| Compound | Space group | Method | Remark | K/μ | P-wave velocity VP [km/s] | Transverse acoustic velocity [km/s] | Mean sound velocity vm [km/s] | Debye temperature (ΘD) [K] | Minimum lattice thermal conductivity [W/m·K] |
|---|---|---|---|---|---|---|---|---|---|
| IrSbAs | P2₁/c | r2SCAN meta-GGA | - | 1.53 | 5.09 | 3.01 | 3.33 | 366 | 0.84 |
| Ca₂YGa₆ | P6/mmm | r2SCAN meta-GGA | metallic, and in good metals electrons carry most of the heat | 1.27 | 5.05 | 3.13 | 3.45 | 366 | 0.80 |
| NbCr₂Si₆ | C222 | r2SCAN meta-GGA | metallic, and in good metals electrons carry most of the heat | 1.19 | 8.60 | 5.41 | 5.96 | 760 | 2.0 |
| ordered Pd₃Ga₀.₅Al₀.₅ | Cmmm | r2SCAN meta-GGA | metallic, and in good metals electrons carry most of the heat | 2.87 | 4.91 | 2.40 | 2.69 | 327 | 0.90 |
| CsCl-type TmTl | - | r2SCAN meta-GGA | metallic, and in good metals electrons carry most of the heat | 3.36 | 2.71 | 1.25 | 1.41 | 142 | 0.33 |
| Ba3NF3 | P21/m | r2SCAN meta-GGA | - | 2.28 | 3.85 | 2.03 | 2.27 | 238 | 0.55 |
| Cr₃Rh₇ | C2/m | r2SCAN meta-GGA | metallic, and in good metals electrons carry most of the heat | 1.62 | 6.16 | 3.59 | 3.98 | 497 | 1.3 |
| ZrVSb | I4/mmm | r2SCAN meta-GGA | metallic, and in good metals electrons carry most of the heat | 2.62 | 4.88 | 2.46 | 2.75 | 303 | 0.74 |
| NiGaCr₄S₈ | F4̄3m | r2SCAN meta-GGA | - | 1.89 | 6.26 | 3.49 | 3.88 | 447 | 1.1 |
| Al₂Se₂S | I4₁md | r2SCAN+rVV10 | - | 2.05 | 4.13 | 2.25 | 2.51 | 249 | 0.54 |
| MgMo₆Te₆ | C2/m | r2SCAN+rVV10 | metallic, and in good metals electrons carry most of the heat | 1.88 | 3.05 | 1.70 | 1.90 | 192 | 0.42 |
| CoNi₂ | P3̄m1 | r2SCAN meta-GGA | metallic, and in good metals electrons carry most of the heat | 2.11 | 6.24 | 3.36 | 3.75 | 509 | 1.5 |